Computed values

compound	symmetry	method	result
Gd₃Bi₅O₁₂	I4̄3m, cubic	r2SCAN	6p orbital population per Bi atom (occupied states) 1.6; occupied Bi 6p band center relative to the valence band maximum -3.00 eV; 2p orbital population per O atom (occupied states) 5.0; occupied O 2p band center relative to the valence band maximum -1.99 eV
cubic potassium cadmium trifluoride	Pm3̄m, cubic	r2SCAN	3p orbital population per K atom (occupied states) 6.0; occupied K 3p band center relative to the valence band maximum -11.41 eV; 4d orbital population per Cd atom (occupied states) 9.9; occupied Cd 4d band center relative to the valence band maximum -5.20 eV; 2p orbital population per F atom (occupied states) 5.8; occupied F 2p band center relative to the valence band maximum -2.20 eV
Ba₅SiSb₂	Pnma, orthorhombic	r2SCAN+rVV10	5p orbital population per Ba atom (occupied states) 6.0; occupied Ba 5p band center relative to the valence band maximum -13.63 eV; 3p orbital population per Si atom (occupied states) 4.3; occupied Si 3p band center relative to the valence band maximum -0.51 eV; 5s orbital population per Sb atom (occupied states) 1.8; occupied Sb 5s band center relative to the valence band maximum -7.95 eV
AgPbPuSe3	P21/m	r2SCAN+rVV10	4d orbital population per Ag atom (occupied states) 9.8; occupied Ag 4d band center relative to the valence band maximum -4.45 eV; 6s orbital population per Pb atom (occupied states) 1.9; occupied Pb 6s band center relative to the valence band maximum -8.04 eV; 6p orbital population per Pb atom (occupied states) 1.5; 6d orbital population per Pu atom (occupied states) 2.1
C₁₂H₃₂O₂₂Yb₂	P1̄, triclinic	r2SCAN+rVV10	2p orbital population per C atom (occupied states) 2.5; occupied C 2p band center relative to the valence band maximum -4.74 eV; 2p orbital population per O atom (occupied states) 4.8; occupied O 2p band center relative to the valence band maximum -3.17 eV
C₈H₄BrNO₃	Pna2₁, orthorhombic	r2SCAN+rVV10	2p orbital population per C atom (occupied states) 2.4; occupied C 2p band center relative to the valence band maximum -5.33 eV; 1s orbital population per H atom (occupied states) 0.6; occupied H 1s band center relative to the valence band maximum -6.37 eV; 2p orbital population per O atom (occupied states) 4.3; occupied O 2p band center relative to the valence band maximum -3.93 eV
FeNi₂	I4₁/amd, tetragonal	r2SCAN	3d orbital population per Fe atom (occupied states) 6.6; Fe 3d-band center vs. EF (occupied states) -3.44 eV; 3d orbital population per Ni atom (occupied states) 8.8; Ni 3d-band center vs. EF (occupied states) -2.49 eV
PdSbF₆	Fm3̄m, cubic	r2SCAN	4d orbital population per Pd atom (occupied states) 8.6; Pd 4d-band center vs. EF (occupied states) -2.09 eV; 5s orbital population per Sb atom (occupied states) 0.9; Sb 5s-band center vs. EF (occupied states) -9.50 eV; 5p orbital population per Sb atom (occupied states) 0.8; Sb 5p-band center vs. EF (occupied states) -8.29 eV